Simulation summary

PbHgSeTe [P6<sub>3</sub>mc, No. 186] was studied in PBE+D3(BJ), where its unit-cell volume (Z = 2) equals 281.7 Å³ and its volume per atom equals 35.22 Å³.

Within PET-MAD-S 1.6 (machine-learned potential), Pb<sub>2</sub>BiSbTe<sub>5</sub> [P1, No. 1] is found to have a unit-cell volume of 656.9 Å³, a number of atoms in the cell of 18 and a volume per atom of 36.49 Å³.